When orthorhombic perovskite O3SrTc [No. 62] is calculated with DFT-r2SCAN, the Néel temperature is 793 K, the mean-field critical temperature is 1060 K, the Curie–Weiss temperature is -942 K, the width of the magnon spectrum is 218 meV and the maximum spin-wave velocity is 78 km s⁻¹. When O3SrTc (perovskite) is measured, the Néel temperature is 1023 K.
When monoclinic CsHMnO10P3 [No. 5] is calculated with r²SCAN+U, the Néel temperature is 17 K, the mean-field critical temperature is 25 K, the Curie–Weiss temperature is 18 K, the width of the magnon spectrum is 6.2 meV, the maximum spin-wave velocity is 0.80 km s⁻¹ and the slowest spin-wave velocity vsw is 0.39 km s⁻¹.